r2SCAN+rVV10 predicts that Cu3PdSbSe5 in P3m1 has a total magnetic moment per atom of 0.00 μB/atom.